Calculated properties

| Crystal | Space group | Functional | Remark | Result |
|---|---|---|---|---|
| Nb5Pd4P4 | I4/m | r²SCAN | metallic, and in good metals electrons carry most of the heat | electronic part of the thermal conductivity at 300 K derived from the electrical resistivity via the W–F law 10 W/(m·K); B/G 2.60; longitudinal wave velocity 5.95 km s⁻¹; shear-wave speed cs 3.00 km s⁻¹; average sound velocity 3.37 km s⁻¹; TD 406 K; minimum lattice thermal conductivity 1.1 W/(m·K) |
| Cr1 Nb2 O6 | C2/c | r2SCAN+U shifted to the HSE06 gap | - | principal refractive index at 589 nm (axis inclined 27° to c) 2.27; refractive index nb at 589 nm 2.31; refractive index at 589 nm in a direction 37° from the a axis 2.53 |